Calculated properties

crystal  space group  method  unit-cell volume (hexagonal axes) [Å³]  number of atoms in the cell  volume per atom [Å³]
Sr₂BiFeO₆  R3, no. 146  r2SCAN+U  828.6  60  13.81